crystal & space group & system & theory & remark & result \\
\hline
Rb$_{2}$Ga$_{2}$O(OH)$_{6}$ & Aea2 & - & r2SCAN & - & nearest neighbours (O–H) 0.97 Å; nearest neighbours (Ga–O) 1.80 Å; nearest neighbours (Rb–O) 2.85 Å \\
4H-silicon carbide & - & pair made of Ge replacing Si and a C-on-Si antisite (Ge$_{Si}$–C$_{Si}$) & HSE06 & - & net spin moment (charge 0) 0 μB \\
ScPd$_{7}$Si$_{2}$ & I4/mmm & - & r2SCAN & - & volume 15.4 Å³/atom \\
Zr$_{2}$CuAl & Amm2 & - & r2SCAN & - & electrons per atom (filled shells, Zr 4d) 3.1; band centre from the Fermi level (filled shells, Zr 4d) -1.51 eV; electrons per atom (filled shells, Cu 3d) 9.6; band centre from the Fermi level (filled shells, Cu 3d) -3.36 eV; electrons per atom (filled shells, Al 3p) 2.5; band centre from the Fermi level (filled shells, Al 3p) -2.26 eV \\
Mg$_{2}$Al$_{2}$Se$_{5}$ homobilayer & - & - & r2SCAN+rVV10 & - & normal stiffness 36.8 GPa/nm; shear stiffness 9.6 GPa/nm; gap between the layers' outermost nuclei 3.353 Å \\
InGaAlPTe3 & Cm & - & r2SCAN & - & density 4.990 g/cm³; mean distance to the nearest neighbour 2.539 Å; lattice constant a 13.84 Å; lattice constant b 4.139 Å; lattice constant c 7.353 Å; β of the conventional cell 98.98 ° \\
Sr2Cu4Zn5 & Fmmm & - & r2SCAN & - & volume 18.2 Å³/atom \\
K$_{3}$GdSi$_{2}$O$_{7}$ & P6$_{3}$/mcm & - & r2SCAN & - & hole mass (in the ab plane) 1.9 m_e; hole mass (along c) 16 m_e \\
MgNi$_{3}$O$_{7}$ & R-3 & temperature: 300 & HSE06 & - & lattice thermal conductivity along c at 300 K by the Boltzmann equation in HSE06 10.39 W/(m K) \\
NaBeInBr4 & P21/m & - & r2SCAN+rVV10 & - & field gradient Vzz (Na) 0.42 ×10²¹ V/m²; field gradient's asymmetry (Na) 0.60; quadrupole coupling size (Na) 1.05 MHz; highest NQR line (Na) 0.555 MHz; field gradient Vzz (Be) 0.032 ×10²¹ V/m²; field gradient's asymmetry (Be) 0.88 \\
NiCo$_{2}$CuSn$_{4}$ & C2/m & - & r2SCAN & - & mean distance from the Co site to its 8 nearest neighbours 2.575 Å \\
Pm-3m NiAl(110) on C2/m Sb2AsS2(20-1) & - & - & r2SCAN+rVV10 & this method failed a lab check: work of separation & work of separation 0.79 J/m² \\
Ti$_{4}$MoTe$_{4}$ & I4/m & - & r2SCAN & - & states at Fermi level with spin-orbit coupling 0.23 per eV per atom \\
Cu$_{2}$InSn$_{2}$ & C2/c & - & r2SCAN & - & states at Fermi level with spin-orbit coupling 0.30 per eV per atom \\
Ni$_{2}$Ir$_{3}$B$_{3}$ & Imm2 & - & r2SCAN & - & shear modulus 98 GPa; Young's modulus 266 GPa \\
Au$_{8}$SeF$_{6}$ & R-3 & keeping the Au$_{8}$SF$_{6}$ lattice & r2SCAN+D3(BJ)-ATM & - & density of states within about 0.4 eV of the Fermi level 0.154 states/eV per atom \\